* Li2CuCdF6 [C2/c]: r²SCAN+U electrons per atom (filled shells, Cu 3d) 9.1, band centre from the valence band top (filled shells, Cu 3d) -2.71 eV, electrons per atom (filled shells, Cd 4d) 10, band centre from the valence band top (filled shells, Cd 4d) -5.81 eV, electrons per atom (filled shells, F 2p) 5.8, band centre from the valence band top (filled shells, F 2p) -2.59 eV
* CsK2TeF [P4/mmm]: r²SCAN+rVV10 energy above hull 50 meV/atom, cohesive energy 3.12 eV/atom, density 3.66 g/cm³, formation energy with spin-orbit coupling -1.915 eV/atom
* Hf3SnN [Cmcm], (130) surface: DFT-LDA surface energy 1.71 J/m²
* SrFeTeO6 [C2]: r²SCAN+U energy above hull 17 meV/atom, density 4.93 g/cm³, formation energy with spin-orbit coupling -1.822 eV/atom
* MgHg2S3 [Cc]: GGA-PBEsol volume 24.4 Å³ per atom
* Cu4GeP10 [R3m]: r²SCAN energy above hull 24 meV/atom, cohesive energy 3.69 eV/atom, density 3.91 g/cm³
* CaMnFeGe2(100) [I-4m2], 7.7 Å film: GGA-PBEsol work function 3.86 eV
* BaPdBiO6 [P312]: DFT-LDA density of states within about 0.2 eV of the Fermi level 0.910 states/eV per atom
* CsUP3O11 [P21/c]: r²SCAN shear modulus 18.5 GPa, Young's modulus 48.1 GPa, Poisson ratio 0.30, density 4.22 g/cm³, hydrostatic bulk modulus 38.0 GPa, universal anisotropy index 1.5
* Mg3Al14O24 [Cm]: r²SCAN elastic constant (C11) 384 GPa, elastic constant (C12) 90.5 GPa, elastic constant (C13) 116 GPa, elastic constant (C22) 396 GPa, elastic constant (C23) 137 GPa, elastic constant (C33) 346 GPa
* Hg5S2Se2Te [Imm2]: GGA-PBEsol lowest optical phonon at the zone centre (negative if imaginary) 13.25 cm⁻¹, mean lattice thermal conductivity at 300 K 0.557 W/(m K), mean lattice thermal conductivity at 300 K with a single isotope of each element 0.558 W/(m K)
* Cs2NiBr5(100) [I4mm], 18.8 Å film: vdW-DF-C09 surface ionization energy 5.61 eV
* Lu5GaS9 [P-1], Lu(i), in the growth that favours it most: r²SCAN with HSE06 band edges (remark: further charges may be stable) formation energy with Fermi level at valence band top (charge +3) -3.55 eV, formation energy with Fermi level at valence band top (charge +2) -1.36 eV
* IrV3O9 [C2/c], H(i): r²SCAN with HSE06 band edges zero phonon line (electron capture at charge +1) 0.84 eV, relaxation energy (electron capture at charge +1) 0.20 eV, classical barrier to nonradiative capture (electron capture at charge +1) 0.50 eV, emission peak if radiative (electron capture at charge +1) 0.64 eV
* Li7NbO6 [P1]: HSEsol calculated least direct gap 5.76 eV, calculated band gap with spin-orbit coupling 5.55 eV, density 3.24 g/cm³, energy above competing phases 21 meV/atom
* RbTaO3 [R-3]: HSE energy of formation -2.69 eV per atom
* amorphous Al59Sr31Si10 oxide: r²SCAN+rVV10 (remark: a learned potential made the glass; this method failed its lab check; its conductivities tend to be low) Allen-Feldman thermal conductivity (100 K) 0.416 W/(m K), Allen-Feldman thermal conductivity (150 K) 0.577 W/(m K), Allen-Feldman thermal conductivity (200 K) 0.689 W/(m K), Allen-Feldman thermal conductivity (250 K) 0.768 W/(m K), Allen-Feldman thermal conductivity (400 K) 0.897 W/(m K), Allen-Feldman thermal conductivity (500 K) 0.939 W/(m K)
* TiRh2Si(100) [I4/mmm], 7.8 Å film: r²SCAN+SOC work function 4.25 eV
* LaScZn2In2 [P3m1]: r²SCAN electrons per atom (filled shells, Zn 3d) 9.9, band centre from the Fermi level (filled shells, Zn 3d) -7.45 eV, electrons per atom (filled shells, In 5s) 1.3, band centre from the Fermi level (filled shells, In 5s) -5.91 eV, electrons per atom (filled shells, In 5p) 2.9, band centre from the Fermi level (filled shells, In 5p) -2.11 eV
* Ca3AuSn3Bi2 [P-62m]: r²SCAN+rVV10 mean Bader basin volume (Ca) 15.6 Å³, mean Bader basin volume (Au) 27.1 Å³, mean Bader basin volume (Sn) 31.3 Å³, mean Bader basin volume (Bi) 42.9 Å³
* BaSrCrTaO6 [F-43m], at 8 GPa: HSE12 (remark: not the ground state; without LO-TO splitting) top optical phonon 908 cm⁻¹
* Ce2GeNbN5 [Cmc21]: HSE sizes of the largest moments within atomic spheres (Ce) 0.85 μB
* RbLiBaCl4 [P21/m]: r²SCAN+rVV10 energy above hull 32 meV/atom, cohesive energy 3.95 eV/atom, density 3.22 g/cm³
* ScPtAgZn(110) [F-43m], 6.8 Å film: HSE calculated band gap 0.00 eV